Calculated properties

AlSiS (space group R-3m) by r2SCAN+rVV10 => energy of formation -0.68 eV/atom
Cu7Ge (space group Fm-3m) by PET-OMAD-S (machine-learned potential) => energy of formation -0.02 eV/atom
AlMoTiC (space group P-3m1) by DFT (r2SCAN) => energy of formation -0.54 eV/atom
In2PdAgAu2 (space group C2) by DFT (LDA) (remark: doubtful: it includes the strain energy of another functional's geometry) => energy of formation -0.20 eV/atom